compound & symmetry & method & real permittivity ε′ at 633 nm & ε2 at 633 nm \\
\hline
orthorhombic K3Na4Hg4 & Immm, orthorhombic & r2SCAN & -9.6 & 6.0 \\
cubic Nd3S4 & I-43d, cubic & r2SCAN & 4.0 & 3.6 \\
ScZrS3 & P21/m & r2SCAN & 4.8 & 1.5 \\
tetragonal WRh9Ga2 & P4/mmm, tetragonal & r2SCAN & -1.4 & 36 \\
rhombohedral Sc4Rh2Pt & R-3m, rhombohedral & r2SCAN & -2.4 & 20 \\
orthorhombic Nb3Be3Ga2 & Cmcm, orthorhombic & r2SCAN & 4.0 & 20 \\
tetragonal NbAg4Zn5 & P4/mmm, tetragonal & r2SCAN & -7.0 & 16 \\
hexagonal La3In3AlGe2 & P-62m, hexagonal & r2SCAN & 3.4 & 21 \\
orthorhombic Nb7B6C3 & Cmmm, orthorhombic & r2SCAN & 11 & 35 \\
tetragonal CaSc4Pt5 & P4/mmm, tetragonal & r2SCAN & -8.1 & 8.8 \\
rhombohedral ordered BaMg1.5Zn0.5 & R-3m, rhombohedral & r2SCAN & -9.7 & 11 \\
tetragonal HfZr2Rh & P4/mmm, tetragonal & r2SCAN & -3.7 & 28 \\
orthorhombic ScCuAl & Imma, orthorhombic & r2SCAN & -7.1 & 13 \\
cubic Sr2NiRhZn6 & Fm-3m, cubic & r2SCAN & 3.5 & 10 \\
hexagonal ordered Hf0.5Zr0.5As & P63mc, hexagonal & r2SCAN & -2.7 & 17 \\
tetragonal NbVW4Mo2 & P-4m2, tetragonal & r2SCAN & -1.3 & 24 \\
hexagonal TiNbSi & P-62m, hexagonal & r2SCAN & -4.4 & 32 \\
rhombohedral Pd3AuAl4 & R3, rhombohedral & r2SCAN & 1.9 & 17 \\
monoclinic TaMo & P21/m, monoclinic & r2SCAN & -1.2 & 25 \\
tetragonal Y2NbRu5B2 & P4/mbm, tetragonal & r2SCAN & 13 & 19 \\
monoclinic Nb6VW2 & C2/m, monoclinic & r2SCAN & -3.4 & 24 \\
Y2MgGa9 & P4/mmm & r2SCAN & -25 & 35 \\
cubic NiPS & P213, cubic & r2SCAN & 9.8 & 12 \\
tetragonal ZrRu4Al3 & P4/mmm, tetragonal & r2SCAN & 2.9 & 7.6 \\
hexagonal CaY2Al6 & P6/mmm, hexagonal & r2SCAN & 4.5 & 23 \\
VNi2Pd & I4/mmm & r2SCAN & -0.64 & 54 \\
orthorhombic Rh6Ga5Sn & Cmmm, orthorhombic & r2SCAN & 3.3 & 14 \\
Nb2CuP & P21/m & r2SCAN & 4.6 & 23 \\
orthorhombic Y2ZnGa3 & Pmm2, orthorhombic & r2SCAN & -0.22 & 13 \\
tetragonal Y2ScPt3Si4 & P-4m2, tetragonal & r2SCAN & 1.7 & 18 \\
Mg2Ir3In & Cmmm & r2SCAN & -1.5 & 14 \\
orthorhombic Ca2NiRhGe4 & Amm2, orthorhombic & r2SCAN & 0.32 & 11 \\